Calculations on LaSc2O4 (R-3m) with r2SCAN yield a mean atomic volume of 14.8 Å³ per atom.
With r²SCANh, we obtain for CsYSTe (R3m) a calculated minimum vertical band gap of 2.810 eV.
Calculations on Zr2RhAs (Amm2) with r2SCAN yield an absorption cross section per unit volume of a small sphere in water from 400 to 700 nm of 12 μm²/μm³ and an absorption cross section per unit volume of a small sphere in water from 700 to 1350 nm of 4.7 μm²/μm³.
Calculations on SrTeO4 (Pbcn) with r2SCAN yield a density of 5.02 g cm⁻³, an E_compound − E_competing phases of -112 meV/atom and an atomisation energy per atom of 4.53 eV per atom.